[DFT-r2SCAN] B20 cobalt monosilicide (P2_13, #198): volume of the unit cell (8 atoms) = 84.16 Å³
[DFT-PBEsol] Ti2ZrHfGe8 (Pmm2, #25): volume of the conventional unit cell (12 atoms) = 200.2 Å³
[DFT-r2SCAN] LaNiIrO6 (P312): cell volume V (9 atoms) = 114.5 Å³
[DFT-r2SCAN] Ga3CuAs2Se2 (P-4m2, #115): cell volume (Z = 1) = 178.6 Å³